DFT results

| compound | symmetry | theory | magnetic moment [μB per atom] |
|---|---|---|---|
| hexagonal cesium magnesium chloride | #194 | r2SCAN | 0.00 |
| CsSnSbSe3 | #160 | r2SCAN+rVV10 | 0.00 |
| Li2BaSrBi2 | #187 | r2SCAN+rVV10 | 0.00 |
| MgGa2Te4 | #121 | r2SCAN | 0.00 |
| KTlO2 | #140 | r2SCAN+rVV10 | 0.00 |
| TiCo2Be | #225 | r2SCAN | 0.00 |
| KLi3Au2 | P4/nmm | r2SCAN | 0.00 |
| Sr2CoTi2O7 | C2/c | r2SCAN+U | 0.25 |
| Ba4NiAu | #26 | PBEsol | 0.00 |
| Ca2Rh6B3 | P-6m2 | r2SCAN | 0.00 |
| Ta3In | #223 | r2SCAN | 0.00 |
| KI | Pm-3m | r2SCAN | 0.00 |
| sodium silanide | #160 | r2SCAN | 0.00 |
| Co2IrPd2 | #139 | r2SCAN | 1.16 |
| Ga9As7S2Cl2 | #44 | vdW-DF3-opt2 | 0.00 |
| Ba3TaCuAs4 | #62 | HSE06 | 0.00 |